At the r²SCAN+rVV10 level, an IrO₂ (100) [P4₂/mnm]/W₂C (101) [Pbcn] stack shows an ideal work of separation (W_sep) of 4.16 J m-2, a shortest interatomic distance across the interface of 1.95 Å and a contact potential difference V_CPD of 1.90 eV.

At the r2SCAN level, Fe7Pd in Im-3m shows a ρ of 8.406 g/cm3, a mean nearest-neighbour distance of 2.517 Å, a length of lattice vector a of 5.814 Å and a mean distance d_avg of the 8 nearest atoms from the Pd site of 2.517 Å.

At the HSE06 level, trigonal Cd₂Pb₄Se₅Te in P-3m1 (+0.75% biaxial strain in the (0001) plane) shows a frequency of the lowest Γ-point optical mode (negative values denote imaginary frequencies) of 22.27 cm^-1.

According to r²SCAN+U, rhombohedral Pu₂BrCl₄ in R-3m has an enthalpy of formation of -2.31 eV/atom.